cubic In1 Li2 Pt1 (F-43m) / r2SCAN / Fermi velocity vF (rms): 0.96 ×10⁶ m/s / electron–phonon coupling-weighted log-average phonon energy ħω_log: 10 meV / λ-weighted rms phonon frequency √⟨ω²⟩: 20 meV / λ⟨ω²⟩: 160 meV² / energy below which phonons contribute 50% of the EPC constant λ: 7.5 meV / highest phonon energy ħω_max: 48 meV
orthorhombic Gd1 K1 Mn1 S3 (Cmcm) / r²SCAN+rVV10 / number of electrons in occupied 3p states per K atom: 6.0 / K 3p-band center vs. VBM (occupied states): -13.32 eV / number of electrons in occupied 5d states per Gd atom: 1.9 / number of electrons in occupied 4f states per Gd atom: 7.1 / Gd 4f-band center vs. VBM (occupied states): -4.35 eV / number of electrons in occupied 3d states per Mn atom: 5.4
hexagonal B2 Co3 Mg1 (P6/mmm) / r2SCAN / number of electrons in occupied 3d states per Co atom: 7.9 / barycentre of the filled part of the Co 3d band referenced to the Fermi energy: -2.12 eV / number of electrons in occupied 2p states per B atom: 2.7 / barycentre of the filled part of the B 2p band referenced to the Fermi energy: -4.43 eV
cubic Laves phase LaIr2 / r2SCAN / G: 68 GPa / Young's modulus (Y): 182 GPa